DFT results

With GGA-PBEsol, we obtain for Ir<sub>2</sub>Si<sub>3</sub> (space group P-3m1, No. 164) a resistivity ρ at 300 K of 19.1 uOhm cm. Calculations on ZrSc<sub>2</sub>N<sub>3</sub> (space group Immm, No. 71) with r2SCAN meta-GGA yield a resistivity ρ at 300 K of 11.3 uOhm cm.